RbCaSb (P4/nmm) was studied in r²SCAN, where its volume of the unit cell (Z = 2) equals 246.8 Å³ and its volume per atom equals 41.13 Å³.

Cs2CaCd2Te4 (C2/m) was studied in r²SCAN, where its volume of the conventional unit cell (Z = 2) equals 699.0 Å³.

Within B3LYP, cubic spinel CdIn₂O₄ is found to have a unit cell volume of 800.2 Å³, a number of atoms in the cell of 56 and a volume per atom of 14.29 Å³.

Within PET-OMat-S (machine-learned potential), ZrVW (Imma) is found to have a unit cell volume of 212.1 Å³ and a number of atoms in the cell of 12.